DFT results

Ga2MgSiN4 (I-42m), substitutional Li impurity at the Mg site (Li_Mg) by DFT-HSE06 (remark: further charges may be stable) → (-1/0) CTL above the VBM 0.82 eV, (-1/0) CTL below the CBM 3.37 eV
B4C (Cm), substitutional S impurity at the C site (S_C), site 2a at 0.2 0 0.99 by r²SCAN with HSE06 band edges → (0/+2) CTL above the VBM 1.89 eV, (0/+2) CTL below the CBM 1.91 eV, (-1/0) CTL above the VBM 3.06 eV, (-1/0) CTL below the CBM 0.74 eV, (-2/-1) CTL above the VBM 3.35 eV, (-2/-1) CTL below the CBM 0.45 eV
C40 CrSi2 (P6_222), substitutional P impurity at the Si site (P_Si) by DFT-HSE06 → (0/+1) CTL above the VBM 1.03 eV, (0/+1) CTL below the CBM 0.35 eV
pyrochlore Sn2Lu2O7, substitutional Zr impurity at the Lu site (Zr_Lu) by r²SCAN with HSE06 band edges → (0/+1) CTL above the VBM 4.05 eV, (0/+1) CTL below the CBM 0.37 eV, (-1/0) CTL above the VBM 4.18 eV, (-1/0) CTL below the CBM 0.24 eV
Sn2Be2As3P (C2), vacant Be site (Va_Be) by DFT-HSE06 → (+1/+2) CTL above the VBM 0.42 eV, (+1/+2) CTL below the CBM 0.95 eV, (-2/-1) CTL above the VBM 0.50 eV, (-2/-1) CTL below the CBM 0.87 eV
Ga5Sc3O12 (Ia-3d), H in an interstitial position (H_i) by DFT-HSE06 → (-1/+1) CTL above the VBM 4.40 eV, (-1/+1) CTL below the CBM 1.04 eV
Ba2LaTaO6 (C2/m), Ba vacancy by r²SCAN with HSE06 band edges (remark: further charges may be stable) → (-1/+2) CTL above the VBM 0.73 eV, (-1/+2) CTL below the CBM 4.36 eV, (-2/-1) CTL above the VBM 1.13 eV, (-2/-1) CTL below the CBM 3.97 eV
diamond cubic Si (Fd-3m), Au on Si's site next to Sn on Si's site by DFT-HSE06 → (0/+1) CTL above the VBM 0.35 eV, (0/+1) CTL below the CBM 0.79 eV, (-1/0) CTL above the VBM 0.74 eV, (-1/0) CTL below the CBM 0.41 eV
B3 MgSe, substitutional Li impurity at the Mg site (Li_Mg) by DFT-HSE06 (remark: further charges may be stable) → (0/+1) CTL above the VBM 0.62 eV, (0/+1) CTL below the CBM 3.05 eV, (-1/0) CTL above the VBM 0.68 eV, (-1/0) CTL below the CBM 2.98 eV
MgCaP2O7 (P-1), vacant O site (Va_O), site 2i at 0.37 0.1 0.66 by DD-RSH-CAM (remark: further charges may be stable) → (0/+2) CTL above the VBM 4.76 eV, (0/+2) CTL below the CBM 4.97 eV
tetragonal scheelite VBiO4, substitutional F impurity at the O site (F_O) by DFT-HSE06 → (0/+1) CTL above the VBM 1.81 eV, (0/+1) CTL below the CBM 1.48 eV
α-SnO (P4/nmm), substitutional F impurity at the O site (F_O) by r²SCAN+rVV10 with HSE06 band edges (remark: further charges may be stable) → (0/+1) CTL above the VBM 0.26 eV, (0/+1) CTL below the CBM 0.01 eV
AgGaS2 (Pna21), interstitial Ga by r²SCAN with HSE06 band edges (remark: further charges may be stable) → (0/+1) CTL above the VBM 2.35 eV, (0/+1) CTL below the CBM 0.03 eV
Sr2PO3N (Pnma), substitutional C impurity at the N site (C_N) by r²SCAN with HSE06 band edges → (0/+1) CTL above the VBM 1.46 eV, (0/+1) CTL below the CBM 3.79 eV, (-1/0) CTL above the VBM 2.28 eV, (-1/0) CTL below the CBM 2.97 eV
TaAgS3 (Cmcm), vacant Ag site (Va_Ag) by r²SCAN with HSE06 band edges → (-1/0) CTL above the VBM 0.02 eV, (-1/0) CTL below the CBM 0.36 eV
RTP (RbTiO5P), substitutional N impurity at the O site (N_O), site 4a at 0.11 0.81 0.53 by r²SCAN with HSE06 band edges → (+2/+3) CTL above the VBM 0.59 eV, (+2/+3) CTL below the CBM 4.20 eV, (-1/0) CTL above the VBM 2.36 eV, (-1/0) CTL below the CBM 2.43 eV
Ca6SnO8 (Fm-3m), Cl on O's site, site 24e at 0.22 0 0 by DFT-HSE06 → (-1/+1) CTL above the VBM 3.89 eV, (-1/+1) CTL below the CBM 1.01 eV
α-quartz SiO2 (P3_221), substitutional Mg impurity at the Si site (Mg_Si) by DFT-HSE06 (remark: the host may rearrange around Mg_Si(+1); a lower state of Mg_Si(+1) may be missing; the host may rearrange around Mg_Si(0)) → (0/+1) CTL above the VBM 1.17 eV, (0/+1) CTL below the CBM 6.62 eV
ZnBe2S3 (Fdd2), Pm on Zn's site by r²SCAN with HSE06 band edges (remark: further charges may be stable; 4f levels left out) → (0/+1) CTL above the VBM 3.21 eV, (0/+1) CTL below the CBM 0.90 eV
beta-SnSe (Cmcm), substitutional As impurity at the Se site (As_Se) by DFT-HSE06 (remark: By its imaginary polar vibration the perfect crystal would distort at 0 K, and these numbers are for the undistorted form) → (-1/0) CTL above the VBM 0.00 eV, (-1/0) CTL below the CBM 0.48 eV
monoclinic HfO2, substitutional Cu impurity at the Hf site (Cu_Hf) by DFT-HSE06 → (+1/+2) CTL above the VBM 0.50 eV, (+1/+2) CTL below the CBM 5.21 eV, (-1/+1) CTL above the VBM 0.95 eV, (-1/+1) CTL below the CBM 4.76 eV
Ba5V3O12F (P63/m), La on Ba's site, site 4f at 1/3 2/3 0.0 by r²SCAN with HSE06 band edges (remark: further charges may be stable) → (0/+1) CTL above the VBM 4.78 eV
Sr3P6O6N8 (P-3), H in an interstitial position (H_i) by DD-RSH-CAM → (-1/+1) CTL above the VBM 3.83 eV, (-1/+1) CTL below the CBM 3.54 eV
tetragonal NbYO4 (I4_1/a), Nb interstitial (Nb_i) by DFT-HSE06 → (0/+1) CTL above the VBM 4.30 eV, (0/+1) CTL below the CBM 1.16 eV, (-1/0) CTL above the VBM 4.51 eV, (-1/0) CTL below the CBM 0.95 eV
wurtzite InSb (P63mc), Sb on In's site by r²SCAN+rVV10 with HSE06 band edges → (+1/+2) CTL above the VBM 0.07 eV, (+1/+2) CTL below the CBM 0.29 eV, (0/+1) CTL above the VBM 0.35 eV, (0/+1) CTL below the CBM 0.02 eV
zinc-blende GaAs (F-43m), N on As's site next to Sn on Ga's site by DFT-HSE06 → (0/+1) CTL above the VBM 1.03 eV, (0/+1) CTL below the CBM 0.32 eV, (-1/0) CTL above the VBM 1.13 eV, (-1/0) CTL below the CBM 0.22 eV
DyPS4 (I41/acd), interstitial H by DFT-HSE06 (remark: 4f levels left out) → (-1/+1) CTL above the VBM 2.17 eV, (-1/+1) CTL below the CBM 1.04 eV
CaGeO3 (I4_1/a), vacant O site (Va_O), site 16f at 0.07 0.33 0.03 by r²SCAN with HSE06 band edges (remark: further charges may be stable) → (0/+2) CTL above the VBM 2.75 eV, (0/+2) CTL below the CBM 1.82 eV
CdSc2Se4 (Fd-3m), Sc vacancy by r²SCAN+rVV10 with HSE06 band edges (remark: further charges may be stable) → (+1/+2) CTL above the VBM 0.19 eV, (+1/+2) CTL below the CBM 1.17 eV, (-2/+1) CTL above the VBM 0.64 eV, (-2/+1) CTL below the CBM 0.72 eV, (-3/-2) CTL above the VBM 0.83 eV, (-3/-2) CTL below the CBM 0.53 eV
AlGa3P4 (I-42m), substitutional Mg impurity at the Ga site (Mg_Ga), site 4d at 0 0.5 0.25 by DFT-HSE06 → (-1/0) CTL above the VBM 0.07 eV, (-1/0) CTL below the CBM 2.22 eV
RbAg3S2 (C2/m), interstitial H by r²SCAN with HSE06 band edges (remark: further charges may be stable) → (-1/+1) CTL above the VBM 1.04 eV, (-1/+1) CTL below the CBM 0.11 eV
KAsF6 (R-3m), substitutional Ge impurity at the As site (Ge_As) by DD-RSH-CAM (remark: further charges may be stable) → (0/+1) CTL above the VBM 4.27 eV, (0/+1) CTL below the CBM 8.95 eV, (-1/0) CTL above the VBM 5.31 eV, (-1/0) CTL below the CBM 7.90 eV